DFT results

| crystal | symmetry | case | method | remark | result |
|---|---|---|---|---|---|
| 4H-SiC | P63mc | interstitial O next to interstitial O | HSE06 hybrid DFT | - | (0/−2) thermodynamic transition level above the valence band edge 2.37 eV; (0/−2) thermodynamic transition level below the conduction band edge 0.77 eV |
| ordered Sn₀.₅Ge₀.₅O₂ | I4₁md, #109 | substitutional F impurity at the O site, 8b site (0, 0.19, 0.73) | r2SCAN with HSE06 band edges | further charges may be stable | (+1/0) thermodynamic transition level above the valence band edge 3.04 eV; (+1/0) thermodynamic transition level below the conduction band edge 0.01 eV |
| GaCdSbS | R3m, #160 | substitutional N impurity at the S site | r2SCAN+rVV10 with HSE06 band edges | - | (0/−1) thermodynamic transition level above the valence band edge 0.03 eV; (0/−1) thermodynamic transition level below the conduction band edge 0.88 eV |
| amorphous TiO2 | - | Bi on Ti's site, mean over sites | HSE06 hybrid DFT | this method failed its lab check; a learned potential made the glass | (+1/0) thermodynamic transition level above the valence band edge 2.26 eV; (+1/0) thermodynamic transition level below the conduction band edge 1.98 eV; (0/−1) thermodynamic transition level above the valence band edge 1.52 eV; (0/−1) thermodynamic transition level below the conduction band edge 2.72 eV; (+1/−1) thermodynamic transition level above the valence band edge 1.89 eV; (+1/−1) thermodynamic transition level below the conduction band edge 2.35 eV |
| VBiCa₂O₆ | Cmc2₁, #36 | substitutional Sn impurity at the Bi site | r2SCAN with HSE06 band edges | - | (+1/0) thermodynamic transition level above the valence band edge 2.05 eV; (+1/0) thermodynamic transition level below the conduction band edge 2.15 eV; (0/−1) thermodynamic transition level above the valence band edge 2.23 eV; (0/−1) thermodynamic transition level below the conduction band edge 1.97 eV |
| elemental silicon | - | Na–Au defect pair (Naᵢ–Au_Si) | HSE06 hybrid DFT | - | (+1/0) thermodynamic transition level above the valence band edge 0.27 eV; (+1/0) thermodynamic transition level below the conduction band edge 0.88 eV; (0/−1) thermodynamic transition level above the valence band edge 0.78 eV; (0/−1) thermodynamic transition level below the conduction band edge 0.36 eV; (−1/−2) thermodynamic transition level above the valence band edge 1.13 eV; (−1/−2) thermodynamic transition level below the conduction band edge 0.01 eV |
| PdSO4 | C2/c | Pd vacancy | HSE06 hybrid DFT | further charges may be stable | (−1/−2) thermodynamic transition level above the valence band edge 1.52 eV; (−1/−2) thermodynamic transition level below the conduction band edge 1.63 eV |
| ordered In₀.₂₅Ga₀.₇₅N | P3m1, #156 | vacancy on the N sublattice, 1b site (1/3, 2/3, 0.92) | r2SCAN with HSE06 band edges | further charges may be stable | (+1/0) thermodynamic transition level above the valence band edge 1.84 eV; (+1/0) thermodynamic transition level below the conduction band edge 0.02 eV |
| RbSb2 | C2/m | Sn on Sb's site, site 4i at 0.1 0 0.61 | r2SCAN+rVV10 with HSE06 band edges | - | (0/−1) thermodynamic transition level above the valence band edge 0.12 eV; (0/−1) thermodynamic transition level below the conduction band edge 0.77 eV |
| In₂MoO₁₀Te₂ | P2₁/c, #14 | Te on the In site, Wyckoff 4e, x = 0.18, y = 0.74, z = 0.13 | r2SCAN+rVV10 with HSE06 band edges | further charges may be stable | (+3/+1) thermodynamic transition level above the valence band edge 1.42 eV; (+3/+1) thermodynamic transition level below the conduction band edge 2.50 eV |
| BaBi2B4O10 | P21/c | O vacancy, site 4e at 0.44 0.12 0.41 | DD-RSH-CAM | further charges may be stable | (+2/+1) thermodynamic transition level above the valence band edge 3.38 eV; (+2/+1) thermodynamic transition level below the conduction band edge 2.50 eV; (+1/0) thermodynamic transition level above the valence band edge 3.54 eV; (+1/0) thermodynamic transition level below the conduction band edge 2.34 eV |
| Sr2GeO4 | P21/c | V on Ge's site | HSE06 hybrid DFT | - | (+1/0) thermodynamic transition level above the valence band edge 3.55 eV; (+1/0) thermodynamic transition level below the conduction band edge 1.98 eV; (0/−1) thermodynamic transition level above the valence band edge 4.54 eV; (0/−1) thermodynamic transition level below the conduction band edge 0.99 eV |